Simulation summary

Compound  Symmetry  Functional  ρ × λ (worst axis) [×10⁻¹⁶ Ω m²]
URh2Si2  I4/mmm  r²SCAN  43.1
rhombohedral Ba$_3$La$_3$ScTe$_8$  R$\bar{3}$m, rhombohedral  r2SCAN+rVV10  41.0